Calculated properties

Ba2Mg7F18 in P-1
functional: r²SCAN
enthalpy of formation: -3.92 eV per atom

TaTiW2 in Pm-3m
functional: PET-OMat-S (machine-learned potential)
enthalpy of formation: 0.00 eV per atom

NbRh in Pmma
functional: PBEsol
enthalpy of formation: -0.41 eV per atom

Ti2AlC in R-3m
functional: AM05
enthalpy of formation: -0.69 eV per atom

SrPdAgSi2 in I-4m2
functional: r²SCAN
enthalpy of formation: -0.51 eV per atom

Ta3Pd in P4/nmm
functional: r²SCAN
enthalpy of formation: -0.19 eV per atom

Hf4NS5 in C2/m
functional: r²SCAN
enthalpy of formation: -1.73 eV per atom

K2PtS2 in Cmc21
functional: HSE06
enthalpy of formation: -1.07 eV per atom

KNa2SbI6 in R3
functional: r2SCAN+rVV10
enthalpy of formation: -1.04 eV per atom

Hg2SnGeAs4 in I-4
functional: HSE06
enthalpy of formation: -0.06 eV per atom

Cu7NiCr8O32 in P-1
functional: r2SCAN+U
enthalpy of formation: -1.38 eV per atom

Sc2ZrGa in Pmmm
functional: HSE06
remark: doubtful: it includes the strain energy of another functional's geometry
enthalpy of formation: -0.21 eV per atom